DFT (r2SCAN) gives Sc₁₁Ir₄Al₉ [#65] a convex hull distance ΔE_hull of 53 meV atom⁻¹, a cohesive energy of 5.11 eV/atom, an electronic DOS g(EF) of 0.44 per eV per atom, a γ_band of 25.0 mJ/(mol K²), a crystallographic density Dx of 5.56 g/cm3 and a SOC-corrected formation energy of -0.724 eV/atom.
DFT (r2SCAN) gives V4Mo5Cr [P4/mmm] a convex hull distance ΔE_hull of 44 meV atom⁻¹, a cohesive energy of 5.11 eV/atom, an electronic DOS g(EF) of 0.55 per eV per atom, a γ_band of 12.9 mJ/(mol K²) and a crystallographic density Dx of 8.64 g/cm3.
DFT (r2SCAN) gives Hf2GeSi [P21/m] a convex hull distance ΔE_hull of 25 meV atom⁻¹, a cohesive energy of 6.07 eV/atom, an electronic DOS g(EF) of 0.23 per eV per atom, a γ_band of 2.16 mJ/(mol K²), a crystallographic density Dx of 10.89 g/cm3 and a SOC-corrected formation energy of -0.756 eV/atom.
DFT (r2SCAN) gives Na₂Ni₂USe₄ [#2] a convex hull distance ΔE_hull of 81 meV atom⁻¹, a cohesive energy of 4.05 eV/atom, an electronic DOS g(EF) of 0.27 per eV per atom, a γ_band of 5.67 mJ/(mol K²), a crystallographic density Dx of 6.02 g/cm3 and a SOC-corrected formation energy of -1.046 eV/atom.
r2SCAN+rVV10 gives AgInCr₄Te₈ [#216] a convex hull distance ΔE_hull of 0.0 meV atom⁻¹, a cohesive energy of 3.34 eV/atom, an electronic DOS g(EF) of 0.03 per eV per atom, a γ_band of 1.1 mJ/(mol K²), a crystallographic density Dx of 6.23 g/cm3 and a SOC-corrected formation energy of -0.418 eV/atom.
DFT (r2SCAN) predicts that Y₆Ag₂Zn [#71] has a convex hull distance ΔE_hull of 58 meV atom⁻¹, a cohesive energy of 3.73 eV/atom, an electronic DOS g(EF) of 0.94 per eV per atom, a γ_band of 19.98 mJ/(mol K²) and a crystallographic density Dx of 5.52 g/cm3.
DFT (r2SCAN) predicts that Pd5ZnAl4 [P4/mmm] has a convex hull distance ΔE_hull of 22 meV atom⁻¹, a cohesive energy of 4.47 eV/atom, an electronic DOS g(EF) of 0.31 per eV per atom, a γ_band of 7.2 mJ/(mol K²) and a crystallographic density Dx of 8.28 g/cm3.
DFT (r2SCAN) predicts that PtBiAs [P213] has a convex hull distance ΔE_hull of 56 meV atom⁻¹, a cohesive energy of 3.99 eV/atom, an electronic DOS g(EF) of 0.12 per eV per atom, a γ_band of 0.84 mJ/(mol K²), a crystallographic density Dx of 12.18 g/cm3 and a SOC-corrected formation energy of -0.330 eV/atom.
DFT (r2SCAN) predicts that Zr₃S [#82] has a convex hull distance ΔE_hull of 58 meV atom⁻¹, a cohesive energy of 5.89 eV/atom, an electronic DOS g(EF) of 0.71 per eV per atom, a γ_band of 6.68 mJ/(mol K²) and a crystallographic density Dx of 6.51 g/cm3.
DFT (r2SCAN) predicts that ZnP₃ [#59] has a convex hull distance ΔE_hull of 69 meV atom⁻¹, a cohesive energy of 3.09 eV/atom, an electronic DOS g(EF) of 0.07 per eV per atom, a γ_band of 0.68 mJ/(mol K²) and a crystallographic density Dx of 3.55 g/cm3.
r2SCAN+rVV10 predicts that LaSc₂Te₄ [#63] has a convex hull distance ΔE_hull of 33 meV atom⁻¹, a cohesive energy of 4.81 eV/atom, an electronic DOS g(EF) of 0.47 per eV per atom, a γ_band of 7.70 mJ/(mol K²), a crystallographic density Dx of 5.86 g/cm3 and a SOC-corrected formation energy of -1.566 eV/atom.
DFT (r2SCAN) predicts that MgPt₆Cu [#225] has a convex hull distance ΔE_hull of 11 meV atom⁻¹, a cohesive energy of 5.33 eV/atom, an electronic DOS g(EF) of 0.78 per eV per atom, a γ_band of 14.72 mJ/(mol K²), a crystallographic density Dx of 17.63 g/cm3 and a SOC-corrected formation energy of -0.352 eV/atom.
r2SCAN+rVV10 predicts that La6SbAs2P3 [C2/m] has a convex hull distance ΔE_hull of 22 meV atom⁻¹, a cohesive energy of 5.50 eV/atom, an electronic DOS g(EF) of 0.04 per eV per atom, a γ_band of 1.2 mJ/(mol K²), a crystallographic density Dx of 5.64 g/cm3 and a SOC-corrected formation energy of -1.756 eV/atom.
DFT (r2SCAN) gives V5Ge3B [P63/mcm] a convex hull distance ΔE_hull of 9 meV atom⁻¹, a cohesive energy of 5.08 eV/atom, an electronic DOS g(EF) of 0.46 per eV per atom, a γ_band of 9.72 mJ/(mol K²) and a crystallographic density Dx of 7.01 g/cm3.
DFT (r2SCAN) gives Sc₂RhPt₅ [#55] a convex hull distance ΔE_hull of 1 meV atom⁻¹, a cohesive energy of 6.29 eV/atom, an electronic DOS g(EF) of 0.82 per eV per atom, a γ_band of 15.52 mJ/(mol K²), a crystallographic density Dx of 15.58 g/cm3 and a SOC-corrected formation energy of -1.025 eV/atom.
DFT (r2SCAN) gives Ti₆Pt₅Ga [#12] a convex hull distance ΔE_hull of 22 meV atom⁻¹, a cohesive energy of 5.86 eV/atom, an electronic DOS g(EF) of 0.59 per eV per atom, a γ_band of 16.7 mJ/(mol K²), a crystallographic density Dx of 11.96 g/cm3 and a SOC-corrected formation energy of -0.908 eV/atom.
DFT (r2SCAN) gives HfTiAs [#129] a convex hull distance ΔE_hull of 8 meV atom⁻¹, a cohesive energy of 5.63 eV/atom, an electronic DOS g(EF) of 0.49 per eV per atom, a γ_band of 3.45 mJ/(mol K²), a crystallographic density Dx of 9.68 g/cm3 and a SOC-corrected formation energy of -0.988 eV/atom.
DFT (r2SCAN) gives Nb₂Ni₂Pt [#127] a convex hull distance ΔE_hull of 46 meV atom⁻¹, a cohesive energy of 5.97 eV/atom, an electronic DOS g(EF) of 0.70 per eV per atom, a γ_band of 8.25 mJ/(mol K²), a crystallographic density Dx of 11.52 g/cm3 and a SOC-corrected formation energy of -0.402 eV/atom.
DFT (r2SCAN) predicts that Sc₄NiC₂ [#63] has a convex hull distance ΔE_hull of 108 meV atom⁻¹, a cohesive energy of 5.61 eV/atom, an electronic DOS g(EF) of 0.55 per eV per atom, a γ_band of 9.10 mJ/(mol K²) and a crystallographic density Dx of 3.99 g/cm3.
DFT (r2SCAN) predicts that V₃Mo₂Mn [#65] has a convex hull distance ΔE_hull of 43 meV atom⁻¹, a cohesive energy of 4.87 eV/atom, an electronic DOS g(EF) of 0.49 per eV per atom, a γ_band of 6.96 mJ/(mol K²) and a crystallographic density Dx of 7.94 g/cm3.
DFT (r2SCAN) predicts that BiOs2O6 [C2/c] has a convex hull distance ΔE_hull of 0.0 meV atom⁻¹, a cohesive energy of 5.14 eV/atom, an electronic DOS g(EF) of 0.31 per eV per atom, a γ_band of 6.57 mJ/(mol K²), a crystallographic density Dx of 10.6 g/cm3 and a SOC-corrected formation energy of -1.152 eV/atom.
DFT (r2SCAN) predicts that CaRhP [#14] has a convex hull distance ΔE_hull of 31 meV atom⁻¹, a cohesive energy of 4.76 eV/atom, an electronic DOS g(EF) of 0.28 per eV per atom, a γ_band of 2.01 mJ/(mol K²) and a crystallographic density Dx of 5.02 g/cm3.
DFT (r2SCAN) predicts that Mn3Ge5 [P-4n2] has a convex hull distance ΔE_hull of 151 meV atom⁻¹, a cohesive energy of 3.60 eV/atom, an electronic DOS g(EF) of 0.56 per eV per atom, a γ_band of 10.64 mJ/(mol K²) and a crystallographic density Dx of 7.28 g/cm3.
DFT (r2SCAN) gives BaNiCuGe₂ [#119] a convex hull distance ΔE_hull of 62 meV atom⁻¹, a cohesive energy of 4.06 eV/atom, an electronic DOS g(EF) of 0.56 per eV per atom, a γ_band of 6.65 mJ/(mol K²) and a crystallographic density Dx of 6.52 g/cm3.
DFT (r2SCAN) predicts that Ba2Sr3Mg3 [Immm] has a convex hull distance ΔE_hull of 70 meV atom⁻¹, a cohesive energy of 1.82 eV/atom, an electronic DOS g(EF) of 0.74 per eV per atom, a γ_band of 14.00 mJ/(mol K²) and a crystallographic density Dx of 2.93 g/cm3.
DFT (r2SCAN) gives LiTa₃B₈ [#191] a convex hull distance ΔE_hull of 62 meV atom⁻¹, a cohesive energy of 6.86 eV/atom, an electronic DOS g(EF) of 0.21 per eV per atom, a γ_band of 5.9 mJ/(mol K²), a crystallographic density Dx of 9.58 g/cm3 and a SOC-corrected formation energy of -0.608 eV/atom.
DFT (r2SCAN) predicts that Y3HfZr2N6 [C2/m] has a convex hull distance ΔE_hull of 0.0 meV atom⁻¹, a cohesive energy of 6.88 eV/atom, an electronic DOS g(EF) of 0.23 per eV per atom, a γ_band of 6.6 mJ/(mol K²), a crystallographic density Dx of 7.54 g/cm3 and a SOC-corrected formation energy of -1.976 eV/atom.
DFT (r2SCAN) predicts that Sr₂Au₉Zn₃ [#21] has a convex hull distance ΔE_hull of 16 meV atom⁻¹, a cohesive energy of 3.24 eV/atom, an electronic DOS g(EF) of 0.25 per eV per atom, a γ_band of 8.1 mJ/(mol K²), a crystallographic density Dx of 13.14 g/cm3 and a SOC-corrected formation energy of -0.469 eV/atom.
DFT (r2SCAN) gives Y3RhPt2Sn3 [P-62m] a convex hull distance ΔE_hull of 0.0 meV atom⁻¹, a cohesive energy of 5.47 eV/atom, an electronic DOS g(EF) of 0.39 per eV per atom, a γ_band of 8.28 mJ/(mol K²), a crystallographic density Dx of 9.64 g/cm3 and a SOC-corrected formation energy of -1.133 eV/atom.
DFT (r2SCAN) predicts that NbV₂Co₉ [#123] has a convex hull distance ΔE_hull of 48 meV atom⁻¹, a cohesive energy of 4.88 eV/atom, an electronic DOS g(EF) of 0.57 per eV per atom, a γ_band of 16.1 mJ/(mol K²) and a crystallographic density Dx of 8.96 g/cm3.
DFT (r2SCAN) gives Mg6Ir5Cu [Cmmm] a convex hull distance ΔE_hull of 72 meV atom⁻¹, a cohesive energy of 4.44 eV/atom, an electronic DOS g(EF) of 0.47 per eV per atom, a γ_band of 13.3 mJ/(mol K²), a crystallographic density Dx of 10.97 g/cm3 and a SOC-corrected formation energy of -0.271 eV/atom.
DFT (r2SCAN) predicts that NiRh₂Sn₄ [#12] has a convex hull distance ΔE_hull of 93 meV atom⁻¹, a cohesive energy of 4.37 eV/atom, an electronic DOS g(EF) of 0.38 per eV per atom, a γ_band of 6.23 mJ/(mol K²), a crystallographic density Dx of 9.03 g/cm3 and a SOC-corrected formation energy of -0.286 eV/atom.